Computed values

Task: estimate the PET-MAD-S 1.6 (machine-learned potential) result for CdPbN₂ (I4̄2d).
Answer: E_form 0.56 eV atom⁻¹

Task: estimate the PET-MAD (a learned potential that was trained on r2SCAN), at its own relaxed structure and not DFT's result for rock-salt LaS (Fm-3m).
Answer: E_form -2.42 eV atom⁻¹
Experimentally, it has a formation enthalpy of -109 kcal/mol (298 K).

Q: What does MACE-MPA-0 (machine-learned potential) give for Ga₇N₃As₄ (R3m)?
A: The E_form is -0.13 eV atom⁻¹.

Task: estimate the optB88-vdW result for Ta₂VRh (P4/mmm) (remark: doubtful: it includes the strain energy of another functional's geometry).
Answer: E_form -0.32 eV atom⁻¹

Q: What does PBE+D3 give for orthorhombic copper germanate?
A: The E_form is -1.16 eV atom⁻¹.

Q: What does r2SCAN give for TaNbPd6 (Pmm2)?
A: The E_form is -0.46 eV atom⁻¹.

Q: What does r2SCAN+rVV10 give for CdBi₄ (P2₁/c)?
A: The E_form is 0.09 eV atom⁻¹.

Task: estimate the MS0 result for La2YSc (Pmmm) (remark: doubtful: it relaxed to a cell whose proportions differ from the given one's by over 8%).
Answer: E_form 0.04 eV atom⁻¹

Task: estimate the r2SCAN result for ZrTiCS (P3̄m1).
Answer: E_form -1.45 eV atom⁻¹

Task: estimate the WC result for bixbyite gallia (remark: doubtful: it includes the strain energy of another functional's geometry).
Answer: E_form -1.88 eV atom⁻¹
Experimentally, Ga2O3 (C2/m) has a formation enthalpy of -1080 kJ/mol (298 K).

Q: What does r2SCAN give for lithium beryllium phosphate (LiBePO₄) (R3)?
A: The E_form is -2.70 eV atom⁻¹.

Q: What does rev-vdW-DF2 give for CuAg₃Mo₂Te₈ (F222)?
A: The E_form is 0.04 eV atom⁻¹.

Q: What does PBEsol give for Zr₂AgAl₃ (R3̄m)?
A: The E_form is -0.48 eV atom⁻¹.

Task: estimate the r2SCAN result for Pb₂(SeO₄)F₂ (C2/c).
Answer: E_form -1.55 eV atom⁻¹

Q: What does r2SCAN give for Ti₂Ir₅Si (Pbam)?
A: The E_form is -0.91 eV atom⁻¹.

Q: What does rev-vdW-DF2 give for ScAgF₄ (P4/mmm)?
A: The E_form is -2.96 eV atom⁻¹.